Computed values

potassium aluminum hydride (space group I4₁/a)
functional: r²SCAN
electron effective mass in the ab plane: 0.56 m0
m_e* along c: 1.9 m0

TaSi (space group Pnma), uniaxial [001] strain of +0.5%
functional: GGA-PBEsol
lowest zone-centre optic mode frequency (negative when imaginary): 97.75 1/cm